Calculated properties

Calculations on Cs4SeS (P4/mmm) with r2SCAN+rVV10 yield a m_e* (∥ ab) of 0.36 m₀ and a c-axis electron effective mass of 0.35 m₀.
Calculations on a chlorine atom occupying an oxygen lattice site (ClO) in rhombohedral GeI6K2O18 (R-3) (18f (0.05, 0.57, 0.36), at equilibrium with the competing phases the host would decompose into) with r2SCAN with HSE06 band edges (remark: further charges may be stable) yield a defect formation energy at the valence band maximum (q = +1) of 0.29 eV, a defect formation energy at the valence band maximum (q = 0) of 3.20 eV and a defect formation energy at the valence band maximum (q = -1) of 6.05 eV.